Q: What does r2SCAN give for MoNiPt6 (space group P4/mmm)?
A: The states at the Fermi level per eV per atom of its element (Mo 4d) is 1.19, the states at the Fermi level per eV per atom of its element (Ni 3d) is 1.31 and the states at the Fermi level per eV per atom of its element (Pt 5d) is 0.71.